DFT results

At the PBEsol level, trigonal Y3SbBi2 (space group P-3m1) shows a unit cell volume (Z = 1) of 178.4 Å³ and a volume per atom of 29.73 Å³.
According to MACE-MPA-0 (machine-learned potential), cubic CaC6 (space group Pm-3m) has a cell volume V of 50.74 Å³ and a number of formula units Z of 1.
According to BLYP, CsRbAgP (space group Ama2) has a cell volume V of 582.3 Å³, a number of atoms in the cell of 16 and a volume per atom of 36.39 Å³.
According to revTPSS, alpha-VIr (space group Cmmm) has a unit cell volume of 107.2 Å³ and a number of formula units Z of 4.
At the r2SCAN+rVV10 level, orthorhombic Cs3Au2Cl (space group Cmcm) shows a cell volume of 930.2 Å³, a number of atoms in the cell of 24 and a volume per atom of 38.76 Å³.
At the PBE+U level, BaNiAlF7 (space group C2/c) shows a conventional cell volume of 544.4 Å³, a number of atoms in the cell of 40 and a volume per atom of 13.61 Å³.
At the PBE level, rhombohedral CaRu2TiO6 (space group R32) shows a cell volume V (hexagonal axes) of 332.9 Å³ and a number of atoms in the cell of 30.
At the r2SCAN+SOC level, tetragonal Ba2CaSbBr2Cl (space group P4/mmm) shows a unit cell volume (7 atoms) of 282.0 Å³.
At the PBE level, monoclinic RbKDy2S4 (space group C2/m) shows a unit cell volume (16 atoms) of 433.5 Å³.
According to MACE-MPA-0 (machine-learned potential), orthorhombic AgPd4NiSn2 (space group Amm2) has a volume of the unit cell (16 atoms) of 261.7 Å³ and a volume per atom of 16.35 Å³.
At the HSE06 level, monoclinic NaLiLu2O4 (space group P2/c) shows a cell volume of 198.4 Å³ and a number of formula units Z of 2.
According to r2SCAN+U, monoclinic La2NiHfO6 (space group P2_1/c) has a cell volume of 261.4 Å³, a number of formula units Z of 2 and a volume per atom of 13.07 Å³.
At the MACE-MPA-0 (machine-learned potential) level, tetragonal Ti5CN4 (space group I4/m) shows a volume of the unit cell (Z = 2) of 191.9 Å³ and a volume per atom of 9.595 Å³.
At the r2SCAN+U+rVV10 level, orthorhombic ZrSnGeO6 (space group Pca2_1) shows a unit-cell volume (Z = 4) of 391.7 Å³.
At the r²SCAN level, rhombohedral nickel subselenide (space group R32) shows a unit cell volume (hexagonal axes) of 222.9 Å³ and a number of atoms in the cell of 15.
According to HSEsol, aluminium (Al) has a cell volume V of 64.04 Å³, a number of atoms in the cell of 4 and a volume per atom of 16.01 Å³.
At the r²SCAN level, Ca2V2O7 (space group C2/m) shows a volume of the unit cell of 325.9 Å³ and a number of formula units Z of 2.
According to r²SCAN, trigonal Au3Ag4Cu2Bi3 (space group P3m1) has a unit-cell volume (Z = 1) of 249.1 Å³ and a volume per atom of 20.76 Å³.
According to MACE-MPA-0 (machine-learned potential), rhombohedral Ca8ZnCdO10 (space group R-3m) has a unit cell volume (hexagonal axes) of 817.0 Å³ and a number of formula units Z of 3.
According to PBEsol, TaNbW2O8 (space group Cmm2) has a unit-cell volume of 273.7 Å³, a number of atoms in the cell of 24 and a volume per atom of 11.40 Å³.
According to r2SCAN+U, triclinic MnFe3O4 (space group P-1) has a volume of the conventional unit cell of 83.52 Å³ and a number of atoms in the cell of 8.
According to r²SCAN, CuAu-ordered copper indium disulfide (space group P-4m2) has a volume of the unit cell of 84.81 Å³, a number of formula units Z of 1 and a volume per atom of 21.20 Å³.
According to r2SCAN+rVV10, tetragonal Na2BaU2S7 (space group I4/mmm) has a cell volume of 626.6 Å³ and a number of formula units Z of 2.
According to PBEsol, B2 HfRu (space group Pm-3m) has a cell volume V (Z = 1) of 32.97 Å³ and a volume per atom of 16.48 Å³.